Simulation summary

C13H9IN2O2 (space group P-1, No. 2)
functional: r2SCAN+rVV10
DOS effective mass m_d* of the conduction band: 11 m0
300 K effective density of conduction-band states N_C: 9.6e+20 cm^-3
energy separation to the next conduction band: 0.00 eV
hole mass: 11 m0
m_dh*: 11 m0
effective DOS N_v (T = 300 K): 9.4e+20 cm^-3

Ba6TeSe5 (space group C2/m, No. 12)
functional: r2SCAN+rVV10
DOS effective mass m_d* of the conduction band: 1.0 m0
300 K effective density of conduction-band states N_C: 2.6e+19 cm^-3
energy separation to the next conduction band: 0.40 eV
hole mass: 0.85 m0
m_dh*: 1.7 m0
effective DOS N_v (T = 300 K): 5.7e+19 cm^-3

MnIn2SnCl6 (space group R-3)
functional: r2SCAN+U+rVV10
DOS effective mass m_d* of the conduction band: 0.74 m0
300 K effective density of conduction-band states N_C: 1.6e+19 cm^-3
energy offset of the next same-spin conduction band: 0.39 eV
hole mass: 1.5 m0
m_dh*: 1.9 m0
effective DOS N_v (T = 300 K): 6.6e+19 cm^-3

SrPt4P6 (space group C2/c, No. 15)
functional: DFT-r2SCAN
DOS effective mass m_d* of the conduction band: 0.55 m0
300 K effective density of conduction-band states N_C: 1e+19 cm^-3
energy separation to the next conduction band: 0.95 eV
hole mass: 0.50 m0
m_dh*: 1.8 m0
effective DOS N_v (T = 300 K): 5.9e+19 cm^-3

Lu3AuO6 (space group P-1, No. 2)
functional: DFT-r2SCAN
DOS effective mass m_d* of the conduction band: 2.3 m0
300 K effective density of conduction-band states N_C: 9e+19 cm^-3
energy separation to the next conduction band: 3.24 eV
hole mass: 2.0 m0
m_dh*: 5.9 m0
effective DOS N_v (T = 300 K): 3.6e+20 cm^-3

SrLaS2F (space group P4/nmm, No. 129)
functional: DFT-r2SCAN
DOS effective mass m_d* of the conduction band: 0.98 m0
300 K effective density of conduction-band states N_C: 2.4e+19 cm^-3
energy separation to the next conduction band: 0.53 eV
hole mass: 1.9 m0
m_dh*: 9.8 m0
effective DOS N_v (T = 300 K): 7.7e+20 cm^-3

SrYAl3O7 (space group Cmm2, No. 35)
functional: DFT-r2SCAN
DOS effective mass m_d* of the conduction band: 0.48 m0
300 K effective density of conduction-band states N_C: 8.2e+18 cm^-3
energy separation to the next conduction band: 0.96 eV
hole mass: 5.9 m0
m_dh*: 8.0 m0
effective DOS N_v (T = 300 K): 5.6e+20 cm^-3

YVF6 (space group Fm-3m, No. 225)
functional: r2SCAN+U
DOS effective mass m_d* of the conduction band: 2.9 m0
300 K effective density of conduction-band states N_C: 1.3e+20 cm^-3
energy offset of the next same-spin conduction band: 2.07 eV
energy offset to the CBM of the other spin channel: 1.21 eV
hole mass: 16 m0
m_dh*: 15 m0

SrCaMgSbAs (space group Cmc21, No. 36)
functional: r2SCAN+rVV10
DOS effective mass m_d* of the conduction band: 0.56 m0
300 K effective density of conduction-band states N_C: 1e+19 cm^-3
energy separation to the next conduction band: 0.59 eV
hole mass: 0.89 m0
m_dh*: 1.3 m0
effective DOS N_v (T = 300 K): 3.7e+19 cm^-3

MgMnGaO4 (space group P4122, No. 91)
functional: r2SCAN+U
DOS effective mass m_d* of the conduction band: 7.7 m0
300 K effective density of conduction-band states N_C: 5.3e+20 cm^-3
energy offset of the next same-spin conduction band: 0.00 eV
hole mass: 47 m0
m_dh*: 34 m0
effective DOS N_v (T = 300 K): 5e+21 cm^-3

Tl2Se3 (space group C2/c)
functional: r2SCAN+rVV10
DOS effective mass m_d* of the conduction band: 0.38 m0
300 K effective density of conduction-band states N_C: 5.8e+18 cm^-3
energy separation to the next conduction band: 0.69 eV
hole mass: 0.81 m0
m_dh*: 2.0 m0
effective DOS N_v (T = 300 K): 7.3e+19 cm^-3

Ba2TbSbO6 (space group Fm-3m, No. 225)
functional: DFT-r2SCAN
DOS effective mass m_d* of the conduction band: 0.40 m0
300 K effective density of conduction-band states N_C: 6.4e+18 cm^-3
energy separation to the next conduction band: 0.50 eV
hole mass: 2.3 m0
m_dh*: 7.4 m0
effective DOS N_v (T = 300 K): 5e+20 cm^-3

TiBO3 (space group C2/c, No. 15)
functional: r2SCAN+U
DOS effective mass m_d* of the conduction band: 4.5 m0
300 K effective density of conduction-band states N_C: 2.4e+20 cm^-3
energy offset of the next same-spin conduction band: 0.06 eV
energy offset to the CBM of the other spin channel: 0.52 eV
hole mass: 4.5 m0
m_dh*: 4.3 m0

Ba3MgGeN4 (space group Pnna, No. 52)
functional: DFT-r2SCAN
DOS effective mass m_d* of the conduction band: 0.47 m0
300 K effective density of conduction-band states N_C: 8e+18 cm^-3
energy separation to the next conduction band: 0.33 eV
hole mass: 1.6 m0
m_dh*: 3.3 m0
effective DOS N_v (T = 300 K): 1.5e+20 cm^-3

CrNbO4 (space group Pbcn, No. 60)
functional: r2SCAN+U
DOS effective mass m_d* of the conduction band: 3.2 m0
300 K effective density of conduction-band states N_C: 1.5e+20 cm^-3
energy offset of the next same-spin conduction band: 0.14 eV
hole mass: 6.7 m0
m_dh*: 11 m0
effective DOS N_v (T = 300 K): 8.6e+20 cm^-3

LaCu3Cr4O12 (space group Im-3)
functional: r2SCAN+U
DOS effective mass m_d* of the conduction band: 6.5 m0
300 K effective density of conduction-band states N_C: 4.2e+20 cm^-3
energy offset of the next same-spin conduction band: 0.00 eV
hole mass: 3.2 m0
m_dh*: 5.9 m0
effective DOS N_v (T = 300 K): 3.6e+20 cm^-3